Ti3SiC in #62; r2SCAN; cell volume V: 268.7 Å³; number of atoms in the cell: 20
Nb3Te4 in #176; r2SCAN; cell volume V: 370.1 Å³; number of atoms in the cell: 14
Sc7In in Fm-3m; HSE06; cell volume V: 783.4 Å³; number of atoms in the cell: 32
TaMoRuCoRh4 in #38; PBEsol; cell volume V (16 atoms): 217.8 Å³
RbScTe2 in #194; r2SCAN; cell volume V (8 atoms): 274.4 Å³; volume per atom: 34.30 Å³
Sr2Bi2Se5 in #164; r²SCAN+rVV10; cell volume V: 266.9 Å³; number of atoms in the cell: 9; volume per atom: 29.66 Å³
Fe2CoGe in P4/mmm; r2SCAN; cell volume V: 48.88 Å³; number of atoms in the cell: 4; volume per atom: 12.22 Å³
Pb2BiTaO6 in P4/mmm; RPBE; cell volume V (10 atoms): 164.1 Å³
Ga2AlN2Sb in P3m1; HSE06; cell volume V: 194.1 Å³; number of formula units Z: 2
Cd2HgS3 in Imm2; PBEsol; cell volume V: 298.9 Å³; number of atoms in the cell: 12
La12Co6Ag in #204; r2SCAN; cell volume V (Z = 2): 1050 Å³; volume per atom: 27.62 Å³
MoOsB4 in Pmm2; r2SCAN; cell volume V: 55.38 Å³; number of formula units Z: 1
Zr2Mn2TlAl in #63; PBE; cell volume V (24 atoms): 433.4 Å³
Ti2WSi6 in #21; PET-OMAD-S (machine-learned potential); cell volume V: 244.2 Å³; number of atoms in the cell: 18
B1 NpS; r2SCAN; cell volume V: 175.9 Å³; number of atoms in the cell: 8
ordered In0.75Ga0.25As0.25Sb0.75 in #160; MACE-MPA-0 (machine-learned potential); cell volume V (hexagonal axes, 24 atoms): 790.7 Å³
CaPdAs in #62; r2SCAN; cell volume V: 236.3 Å³; number of formula units Z: 4; volume per atom: 19.69 Å³
SrMgHfTiO6 in #47; PBE; cell volume V: 127.8 Å³; number of atoms in the cell: 10; volume per atom: 12.78 Å³
double perovskite La2NiRuO6; r2SCAN; cell volume V: 245.2 Å³; number of atoms in the cell: 20; volume per atom: 12.26 Å³
ordered Ba0.5Ca0.5ZrO3 in #121; rigid-ion Morse (force field); cell volume V (20 atoms): 280.5 Å³; volume per atom: 14.03 Å³
Sb4As2TeS3 in #8; HSE06+D3; cell volume V: 514.7 Å³; number of formula units Z: 2
Fe4N in #221; PBEsol; cell volume V (5 atoms): 50.66 Å³
Al3Sn in #139; PET-OMat-S (machine-learned potential); cell volume V (8 atoms): 157.9 Å³
B2 IrGa; WC; cell volume V: 27.89 Å³; number of atoms in the cell: 2; volume per atom: 13.95 Å³